DFT results

BaGa2Se4 in Cccm was studied in r2SCAN+rVV10 and r2SCAN, where its electron–LO-phonon coupling constant αe equals 1.07, its binding energy of the electron polaron equals 26 meV, its electron polaron mass equals 0.44 mₑ, its αh equals 1.84, its stabilisation energy of the hole polaron equals 44 meV and its hole polaron effective mass equals 1.2 mₑ. orthorhombic InVO4 was studied in r2SCAN meta-GGA, where its electron–LO-phonon coupling constant αe equals 4.19, its binding energy of the electron polaron equals 290 meV, its αh equals 2.84, its stabilisation energy of the hole polaron equals 186 meV and its average longitudinal optical (LO) phonon energy equals 63 meV. Ge1 Li2 S4 Sr1 in I-42m, No. 121 was studied in r2SCAN meta-GGA, where its electron–LO-phonon coupling constant αe equals 1.45, its binding energy of the electron polaron equals 55 meV, its electron polaron mass equals 0.59 mₑ, its αh equals 2.04, its stabilisation energy of the hole polaron equals 78 meV and its hole polaron effective mass equals 1.3 mₑ. B1 Cs1 Li2 S3 in Pnma, No. 62 was studied in r2SCAN meta-GGA, where its electron–LO-phonon coupling constant αe equals 4.54, its binding energy of the electron polaron equals 112 meV, its electron polaron mass equals 4.0 mₑ, its αh equals 6.62 and its average longitudinal optical (LO) phonon energy equals 23 meV. Within r2SCAN+rVV10 and r2SCAN, Ag1 Al2 Cu1 Te4 in I-4, No. 82 is found to have an electron–LO-phonon coupling constant αe of 0.159, a binding energy of the electron polaron of 5.4 meV, an electron polaron mass of 0.15 mₑ, an αh of 0.288, a stabilisation energy of the hole polaron of 9.7 meV and an average longitudinal optical (LO) phonon energy of 34 meV. Ba2 O3 Sr1 in Immm, No. 71 was studied in r2SCAN meta-GGA, where its electron–LO-phonon coupling constant αe equals 2.91, its binding energy of the electron polaron equals 154 meV, its electron polaron mass equals 1.0 mₑ, its αh equals 5.16, its stabilisation energy of the hole polaron equals 283 meV and its average longitudinal optical (LO) phonon energy equals 51 meV. Within r2SCAN meta-GGA, Ag2 O7 S2 in P-1, No. 2 is found to have an electron–LO-phonon coupling constant αe of 3.42, a binding energy of the electron polaron of 119 meV, an electron polaron mass of 1.1 mₑ, an αh of 11.8 and an average longitudinal optical (LO) phonon energy of 33 meV. Al1 In1 Mg1 Te4 in I-4, No. 82 was studied in r2SCAN+rVV10 and r2SCAN, where its electron–LO-phonon coupling constant αe equals 0.550, its binding energy of the electron polaron equals 15 meV, its electron polaron mass equals 0.47 mₑ, its αh equals 0.746, its stabilisation energy of the hole polaron equals 20 meV and its hole polaron effective mass equals 0.91 mₑ. Within r2SCAN+rVV10 and r2SCAN, Al1 Ga2 Sb3 in I-4m2, No. 119 is found to have an electron–LO-phonon coupling constant αe of 0.034, a binding energy of the electron polaron of 1.0 meV, an electron polaron mass of 0.062 mₑ, an αh of 0.077, a stabilisation energy of the hole polaron of 2.4 meV and a hole polaron effective mass of 0.32 mₑ. Within r2SCAN meta-GGA, Ge1 O3 Sr1 in P2_12_12_1, No. 19 is found to have an electron–LO-phonon coupling constant αe of 2.64, a binding energy of the electron polaron of 131 meV, an electron polaron mass of 0.71 mₑ and an average longitudinal optical (LO) phonon energy of 48 meV. Zn2Si2SbAs3 in C2 was studied in r2SCAN meta-GGA, where its electron–LO-phonon coupling constant αe equals 0.070, its binding energy of the electron polaron equals 2.4 meV, its electron polaron mass equals 0.14 mₑ, its αh equals 0.094, its stabilisation energy of the hole polaron equals 3.1 meV and its average longitudinal optical (LO) phonon energy equals 33 meV. Ag3 As1 O4 in C2/c, No. 15 was studied in r2SCAN meta-GGA, where its electron–LO-phonon coupling constant αe equals 1.68, its binding energy of the electron polaron equals 49 meV, its electron polaron mass equals 0.71 mₑ, its αh equals 3.08, its stabilisation energy of the hole polaron equals 93 meV and its hole polaron effective mass equals 3.5 mₑ. Within r2SCAN meta-GGA, Ag1 F5 Zn2 in Cmcm, No. 63 is found to have an electron–LO-phonon coupling constant αe of 3.29, a binding energy of the electron polaron of 145 meV, an electron polaron mass of 0.95 mₑ and an average longitudinal optical (LO) phonon energy of 42 meV. Within r2SCAN+U, Co1 O8 Sr4 Ta1 in Cmmm, No. 65 is found to have an electron–LO-phonon coupling constant αe of 2.38, a binding energy of the electron polaron of 158 meV, an αh of 3.68, a stabilisation energy of the hole polaron of 246 meV, a hole polaron effective mass of 5.8 mₑ and an average longitudinal optical (LO) phonon energy of 63 meV. Within r2SCAN meta-GGA, MgMoO4·H2O in P-1, No. 2 is found to have an electron–LO-phonon coupling constant αe of 6.36, an αh of 8.60 and an average longitudinal optical (LO) phonon energy of 73 meV. I6 Rb4 Yb1 in R-3c, No. 167 was studied in r2SCAN+rVV10 and r2SCAN, where its electron–LO-phonon coupling constant αe equals 2.69, its binding energy of the electron polaron equals 35 meV, its electron polaron mass equals 0.55 mₑ and its average longitudinal optical (LO) phonon energy equals 13 meV. cubic HfO2 was studied in r2SCAN meta-GGA, where its electron–LO-phonon coupling constant αe equals 2.18, its binding energy of the electron polaron equals 177 meV, its electron polaron mass equals 1.4 mₑ, its αh equals 2.38, its stabilisation energy of the hole polaron equals 193 meV and its hole polaron effective mass equals 1.6 mₑ. Cu1 S2 Se1 Sr1 Y1 in Cmcm, No. 63 was studied in r2SCAN meta-GGA, where its electron–LO-phonon coupling constant αe equals 1.92, its binding energy of the electron polaron equals 56 meV, its electron polaron mass equals 1.1 mₑ, its αh equals 2.05, its stabilisation energy of the hole polaron equals 60 meV and its hole polaron effective mass equals 1.3 mₑ. Within r2SCAN meta-GGA, Li1 Mo2 O8 Y1 in P-1, No. 2 is found to have an electron–LO-phonon coupling constant αe of 11.2 and an average longitudinal optical (LO) phonon energy of 59 meV. Within r2SCAN meta-GGA, Al1 Nb1 O4 in P2/c, No. 13 is found to have an electron–LO-phonon coupling constant αe of 3.17, a binding energy of the electron polaron of 301 meV, an electron polaron mass of 4.4 mₑ and an average longitudinal optical (LO) phonon energy of 91 meV. rhombohedral Al4C3 was studied in r2SCAN meta-GGA, where its electron–LO-phonon coupling constant αe equals 0.615, its binding energy of the electron polaron equals 54 meV, its electron polaron mass equals 0.40 mₑ, its αh equals 1.25, its stabilisation energy of the hole polaron equals 110 meV and its hole polaron effective mass equals 2.5 mₑ. Zr3Ni4Bi4 in I-42m was studied in r2SCAN meta-GGA, where its electron–LO-phonon coupling constant αe equals 0.149, its binding energy of the electron polaron equals 4.2 meV, its electron polaron mass equals 0.65 mₑ, its αh equals 0.166, its stabilisation energy of the hole polaron equals 4.7 meV and its hole polaron effective mass equals 0.68 mₑ. Cd1 Cl3 Rb1 in Pnma, No. 62 was studied in r2SCAN+rVV10 and r2SCAN, where its electron–LO-phonon coupling constant αe equals 2.92, its binding energy of the electron polaron equals 72 meV, its electron polaron mass equals 0.79 mₑ and its average longitudinal optical (LO) phonon energy equals 24 meV. Within r2SCAN meta-GGA, chalcopyrite MgSiAs2 in I-42d is found to have an electron–LO-phonon coupling constant αe of 0.236, a binding energy of the electron polaron of 10 meV, an electron polaron mass of 0.37 mₑ, an αh of 0.233, a stabilisation energy of the hole polaron of 10 meV and a hole polaron effective mass of 0.32 mₑ. Ba1 Hf2 O5 in C2/m, No. 12 was studied in r2SCAN meta-GGA, where its electron–LO-phonon coupling constant αe equals 4.06, its binding energy of the electron polaron equals 227 meV, its electron polaron mass equals 3.1 mₑ and its average longitudinal optical (LO) phonon energy equals 54 meV. Within r2SCAN+rVV10 and r2SCAN, Ho1 Te2 Tl1 in R-3m, No. 166 is found to have an electron–LO-phonon coupling constant αe of 1.56, a binding energy of the electron polaron of 25 meV, an electron polaron mass of 0.76 mₑ, an αh of 0.840, a stabilisation energy of the hole polaron of 13 meV and a hole polaron effective mass of 0.24 mₑ. Within r2SCAN meta-GGA, ordered Cd0.125Zn0.875Se in F-43m, No. 216 is found to have an electron–LO-phonon coupling constant αe of 0.385, a binding energy of the electron polaron of 11 meV, an electron polaron mass of 0.13 mₑ, an αh of 0.924, a stabilisation energy of the hole polaron of 28 meV and a hole polaron effective mass of 0.92 mₑ. Within r2SCAN meta-GGA, Zr(C2O4)(OH)2 in C2/c, No. 15 is found to have an electron–LO-phonon coupling constant αe of 4.62, a binding energy of the electron polaron of 324 meV, an electron polaron mass of 10 mₑ, an αh of 4.87, a stabilisation energy of the hole polaron of 339 meV and an average longitudinal optical (LO) phonon energy of 65 meV. Within r2SCAN meta-GGA, RbNaO in P4/nmm is found to have an electron–LO-phonon coupling constant αe of 2.69, a binding energy of the electron polaron of 107 meV, an electron polaron mass of 0.59 mₑ, an αh of 8.03 and an average longitudinal optical (LO) phonon energy of 38 meV. Within r2SCAN meta-GGA, Mg1 O6 Ta2 in P4_2/mnm, No. 136 is found to have an electron–LO-phonon coupling constant αe of 3.19, a binding energy of the electron polaron of 292 meV, an electron polaron mass of 3.8 mₑ, an αh of 3.20, a stabilisation energy of the hole polaron of 293 meV and a hole polaron effective mass of 3.9 mₑ. Within r2SCAN meta-GGA, Ag1 Ga1 S1 Se1 in Cc, No. 9 is found to have an electron–LO-phonon coupling constant αe of 0.354, a binding energy of the electron polaron of 11 meV, an electron polaron mass of 0.15 mₑ, an αh of 0.708, a stabilisation energy of the hole polaron of 21 meV and an average longitudinal optical (LO) phonon energy of 30 meV. Within r2SCAN+rVV10 and r2SCAN, InCl in Cmcm is found to have an electron–LO-phonon coupling constant αe of 2.24, a binding energy of the electron polaron of 47 meV, an electron polaron mass of 0.60 mₑ, an αh of 2.17, a stabilisation energy of the hole polaron of 46 meV and a hole polaron effective mass of 0.55 mₑ.